Calculations on Mg2PdF6 (space group P42/mnm) with r2SCAN meta-GGA yield a total spin moment of 0.00 μB/formula unit.
Calculations on Rb2BaTa2O7 (space group I4/mmm) with r2SCAN meta-GGA yield a magnetic moment per formula unit of 0.00 μB.
With r2SCAN meta-GGA, we obtain for lanthanum oxyselenide (space group P-3m1) a total magnetic moment of 0.00 μB per formula unit.
With r2SCAN meta-GGA, we obtain for Na2PbP4O12 (space group P4/nbm) a net moment per formula unit of 0.00 μB.
With r2SCAN meta-GGA, we obtain for Sc5Hf2Ta3Os10 (space group R-3m) a magnetic moment of 0.00 μB/formula unit.
Calculations on SrCuB3As (space group I4/mmm) with r2SCAN meta-GGA yield a magnetic moment per formula unit of 0.00 μB.
With PBEsol+SOC, we obtain for NpSbTe (space group P4/nmm) (remark: other calculations of this phase find no net moment) a magnetic moment of 3.34 μB per formula unit.
Calculations on TiMnAl (space group P4122) with r2SCAN meta-GGA yield a net magnetic moment of 0.42 μB per formula unit.
With r2SCAN meta-GGA, we obtain for Tl2AlCr2Se6 (space group C2/m) a net magnetic moment of 5.54 μB/formula unit.
Calculations on MnCoNi14 (space group Amm2) with r2SCAN meta-GGA yield a magnetic moment of 15.70 μB/formula unit.
With r2SCAN meta-GGA, we obtain for TmAuAl2 (space group Cmcm) (remark: 4f moments left out) a total magnetic moment per formula unit of 0.00 μB.
Calculations on Y2CrNiO6 (space group P21/c) with PBE+U (remark: other calculations of this phase find no net moment) yield a total spin moment of 4.0 μB/formula unit.
Calculations on rock-salt VO (space group Fm-3m) with r2SCAN meta-GGA yield a total magnetic moment of 0.00 μB per formula unit.
Calculations on lithium hydride (space group P42/mnm) with DFT (PBE) yield a net moment of 0.00 μB/formula unit.
With r2SCAN meta-GGA, we obtain for MgCrC (space group Pbcm) a magnetic moment per formula unit of 0.00 μB.
Calculations on Ti3Co (space group Cmcm) with r2SCAN meta-GGA yield a magnetic moment per formula unit of 0.00 μB.
With r²SCAN+rVV10, we obtain for SrGaHfN3 (space group Cmcm) a net magnetic moment of 0.00 μB per formula unit.
With r²SCAN+rVV10, we obtain for mercury(II) metavanadate (space group C2/m) a magnetic moment of 0.00 μB/formula unit.
With r2SCAN meta-GGA, we obtain for tungsten oxytetrachloride (space group I4) a total magnetic moment of 0.00 μB per formula unit.
With r²SCAN+rVV10, we obtain for BaAtI (space group P4/nmm) a net magnetic moment per f.u. of 0.00 μB.
With HISS, we obtain for IrMn (space group P4/mmm) a total spin moment of 0.00 μB/formula unit.
Calculations on europium(II,III) sulfide (space group I-43d) with DFT-LDA yield a magnetic moment of 19.00 μB/formula unit.
With r2SCAN meta-GGA, we obtain for YI2 (space group R3m) a magnetic moment of 0.00 μB per formula unit.
Calculations on CaEuSn4 (space group P2/m) with DFT (PBEsol) (remark: another spin order may be lower) yield a magnetic moment per formula unit of 6.99 μB.
Calculations on Y2Ni5Cu5 (space group Pmmm) with r2SCAN meta-GGA yield a magnetic moment of 0.00 μB per formula unit.
With HSE06 hybrid DFT, we obtain for Ba2MgIn2As4 (space group C222) a magnetic moment of 0.00 μB per formula unit.
With r2SCAN meta-GGA, we obtain for W3Ni (space group P-1) a net moment of 0.00 μB/formula unit.
Calculations on NaCrSi2O6 (space group C2/c) with RPBE yield a magnetic moment per formula unit of 3.0 μB.
Calculations on FeNiAs6 (space group C2/m) with r2SCAN meta-GGA yield a net moment per formula unit of 0.00 μB.
With r2SCAN meta-GGA, we obtain for Ba3Ti4F18 (space group R3) (remark: the magnetic order is undecided) a magnetic moment of 4.0 μB per formula unit.
Calculations on Tl2AgVS4 (space group Fddd) with r²SCAN+rVV10 yield a net moment of 0.00 μB/formula unit.
With r2SCAN meta-GGA, we obtain for Be2GeSiN4 (space group Pc) a total magnetic moment per formula unit of 0.00 μB.